Simulation summary

When the Nb-Rh-Pt compound NbRhPt₃ [Cmcm] is calculated with GGA-PBEsol, the conventional cell volume is 300.1 Å³ and the number of formula units Z is 4.

We ran rev-vdW-DF2 on PbTiO2S [Pmm2] and found that its volume of the conventional unit cell (Z = 1) is 81.86 Å³.

When the Sc-Cu-Zn-Al compound ScCuZnAl [F4̄3m] is calculated with GGA-PBEsol, the volume of the conventional unit cell is 240.1 Å³ and the number of formula units Z is 4.

We ran GGA-PBEsol on strontium indium oxide (Sr₃In₄O₉) [R32] and found that its unit-cell volume (hexagonal axes) is 702.8 Å³, its number of formula units Z is 3 and its volume per atom is 14.64 Å³.

When lead tin sulfide (Pb₄SnS₅) [C2/m] is calculated with r²SCAN, the volume of the unit cell is 524.9 Å³ and the number of formula units Z is 2.

We ran GGA-PBEsol on gallium aluminum bismuth arsenide (Ga₂Al₂Bi₃As) [Fmm2] and found that its unit-cell volume (Z = 4) is 938.8 Å³.

When the Sr-Pt-Ga compound SrPtGa [P6̄m2] is calculated with mBEEF, the unit cell volume is 73.33 Å³, the number of atoms in the cell is 3 and the volume per atom is 24.44 Å³.

When the Ca-Mg-Au compound Ca₃MgAu₃ [Cmcm] is calculated with r²SCAN, the unit cell volume is 692.7 Å³ and the number of formula units Z is 4.

We ran GGA-PBEsol on Cs2V2TeSSe4 [P1] and found that its unit cell volume (10 atoms) is 301.4 Å³.

When chalcopyrite As₂GeZn [I4̄2d] is calculated with optB88-vdW, the cell volume is 373.3 Å³, the number of atoms in the cell is 16 and the volume per atom is 23.33 Å³.

When potassium cadmium iridium chloride (KCdIrCl₆) [P312] is calculated with r²SCAN+rVV10, the conventional cell volume is 243.4 Å³ and the number of formula units Z is 1.

We ran GGA-PBE on copper cadmium zinc oxide (CuCdZn₂O₄) [Amm2] and found that its conventional cell volume (Z = 2) is 224.0 Å³.

When IPPt₈ [P4̄] is calculated with PET-OMat-S (machine-learned potential) (remark: doubtful: it relaxed to a cell whose proportions differ from the given one's by over 8%), the cell volume V is 167.8 Å³ and the number of formula units Z is 1.

When cesium cobalt oxide (Cs₂CoO₃) [Cmce] is calculated with r²SCAN+U, the cell volume (48 atoms) is 1041 Å³ and the volume per atom is 21.68 Å³.

We ran r²SCAN on Ga2RuO6 [Pna21] and found that its volume of the unit cell (36 atoms) is 407.2 Å³.

We ran r²SCAN on PdCd2In [F-43m] and found that its volume of the conventional unit cell (Z = 4) is 306.6 Å³.